Simulation summary

* (01$\bar{1}$5)-oriented MnCa$_{4}$F$_{10}$ surface in R$\bar{3}$m, #166, 5 F termination above Ca$_{4}$Mn: r2SCAN+U moment within spheres of topmost atoms (Mn) 4.32 μB
* (110)-oriented VBaOF$_{4}$ surface in Fdd2, #43, OF termination above F: r2SCAN+U moment within spheres of topmost atoms (V) 0.72 μB
* Cr5Si3 in I4/mcm, (101) surface, ending in Cr over Si: r²SCAN moment within spheres of topmost atoms (Cr) 3.07 μB
* (01$\bar{1}$2)-oriented MnGeB$_{2}$O$_{6}$ surface in R$\bar{3}$, #148, B termination above O: r2SCAN+U moment within spheres of topmost atoms (Mn) 4.21 μB
* MnTi4(PO4)6 in R-3, (0001) surface, ending in Ti over 3 O: r2SCAN+U moment within spheres of topmost atoms (Mn) 4.09 μB
* (0001)-oriented CrGeTe$_{3}$ surface in R$\bar{3}$, #148, 3 Te termination above Ge: r2SCAN+rVV10 moment within spheres of topmost atoms (Cr) 3.20 μB
* (001)-oriented AlAu$_{2}$U surface in Pnma, #62, 2 Au termination above UAl: r²SCAN moment within spheres of topmost atoms (U) 2.71 μB
* (100)-oriented Mn$_{2}$SiP$_{4}$O$_{14}$ surface in C2/c, #15, Mn termination above O: r2SCAN+U moment within spheres of topmost atoms (Mn) 4.10 μB
* (001)-oriented Bi$_{2}$GdO$_{4}$I surface in P4/mmm, #123, a half layer of I termination above Bi: r²SCAN moment within spheres of topmost atoms (Gd) 6.89 μB
* (010)-oriented CrSrF$_{6}$ surface in C2/m, #12, 2 F termination above SrCrF$_{2}$: r2SCAN+U moment within spheres of topmost atoms (Cr) 1.60 μB